DFT results

Task: estimate the MS-B86bl result for LaAl2Sb [P4/mmm] (remark: doubtful).
Answer: mean carrier speed at the Fermi energy 6.075 10⁵ m/s